Simulation summary

We ran HSE on 2H-LiNbSe2 in #194 and found that its calculated least direct gap is 1.73 eV.
We ran r²SCAN on K2EuTa2O7 in I4/mmm and found that its density is 6.80 g/cm³, its cohesive energy is 6.30 eV/atom and its states at Fermi level is 0.24 per eV per atom.